First-principles data

r2SCAN+rVV10 run on SrAg₂Se₂ [P3̄m1, No. 164] finished: dielectric factor 1/ε∞ − 1/ε_0 in the Fröhlich cooling rate = 0.0660